Calculated properties

## Pd2Si3 (P63/mmc), +2.4% uniaxial strain along [0001], other dimensions held
PBEsol+DMFT results
electronic heat capacity coefficient γ: 3.570 mJ/(mol K²)

## Ac2AgAu3 (Pmm2, No. 25)
r2SCAN meta-GGA results
energy above hull: 0.0 meV/atom
cohesive energy: 4.15 eV/atom
states at Fermi level: 0.55 per eV per atom
unenhanced Sommerfeld coefficient: 7.86 mJ/(mol K²)
density: 12.03 g/cm³
formation energy with spin-orbit coupling: -0.795 eV/atom

## LaScC2 (C2/m, No. 12)
PET-MAD, harmonic, on a structure that the potential relaxed and DFT didn't results
ratio of the lowest phonon gap's upper edge to its lower (1 if there is no gap) by a learned potential: 1.05
zero-point energy by a learned potential: 57.9 meV per atom
vibrational entropy at 298 K by a learned potential: 98.0 J/(mol K)

## LuNi2B2 (C2/c, No. 15)
r2SCAN meta-GGA results
energy above hull: 0.0 meV/atom
cohesive energy: 5.80 eV/atom
states at Fermi level: 0.45 per eV per atom
unenhanced Sommerfeld coefficient: 5.30 mJ/(mol K²)
density: 9.02 g/cm³